Simulation summary

Q: What does DFT (r2SCAN) give for tetragonal PdIr2Ta (space group P4/mmm)?
A: The unit cell volume is 59.72 Å³, the number of formula units Z is 1 and the volume per atom is 14.93 Å³.

Task: estimate the DFT (PBEsol) result for Mg4GaSn5 (space group P4/mmm).
Answer: unit cell volume 231.1 Å³ and number of atoms in the cell 10

Task: estimate the r2SCAN+rVV10 result for orthorhombic zinc hydroxide (space group Pmn21).
Answer: cell volume V (Z = 2) 84.90 Å³ and volume per atom 8.490 Å³

Q: What does r2SCAN+U+rVV10 give for Ni(NO3)2 (space group P-1)?
A: The conventional cell volume (Z = 4) is 385.6 Å³ and the volume per atom is 10.71 Å³.

Q: What does DFT (PBE) give for NiCuAl4 (space group Cmmm)?
A: The unit cell volume (Z = 2) is 189.6 Å³.

Task: estimate the r2SCAN+SOC result for tetragonal Ga2Ag6Ca (space group P4/mmm).
Answer: volume of the unit cell 169.9 Å³ and number of atoms in the cell 9

Q: What does GFN1-xTB (tight binding) give for TiO2-II (space group Pbcn)?
A: The volume of the unit cell is 110.0 Å³, the number of atoms in the cell is 12 and the volume per atom is 9.167 Å³.

Task: estimate the DFT (PBEsol) result for hexagonal HfCo6SiGe5 (space group P6mm).
Answer: volume of the conventional unit cell 162.9 Å³ and number of atoms in the cell 13

Q: What does DFT (r2SCAN) give for GaAl3PSb3 (space group Cm)?
A: The volume of the conventional unit cell (16 atoms) is 429.9 Å³.

Q: What does Stillinger-Weber (force field) give for monoclinic HgCd3S4 (space group Cm)?
A: The volume of the conventional unit cell is 398.6 Å³ and the number of atoms in the cell is 16.

Q: What does HISS give for tetragonal MoTi (space group I4/mmm)?
A: The unit cell volume (16 atoms) is 252.1 Å³.

Task: estimate the DFT (r2SCAN) result for tetragonal Ni5Mn4Sb4 (space group P-4m2).
Answer: unit cell volume (13 atoms) 208.8 Å³

Q: What does DFT (LDA) give for rhombohedral germanium telluride?
A: The unit cell volume (hexagonal axes) is 152.0 Å³ and the number of formula units Z is 3.

Q: What does hybrid DFT (HSE06) give for monoclinic V2Ti3O9 (space group C2/c)?
A: The unit-cell volume (Z = 4) is 574.6 Å³ and the volume per atom is 10.26 Å³.

Task: estimate the DFT (r2SCAN) result for BaY2Pd3 (space group Cmcm).
Answer: unit cell volume 611.0 Å³ and number of formula units Z 4

Task: estimate the DFT (PBE) result for CdSe (space group Fm-3m).
Answer: unit-cell volume (Z = 4) 187.9 Å³